DFT results

Within MACE-MPA-0 (machine-learned potential), Sn₂NiCu₅ (space group Pmm2, no. 25) is found to have a cell volume V (8 atoms) of 112.9 Å³ and a volume per atom of 14.11 Å³.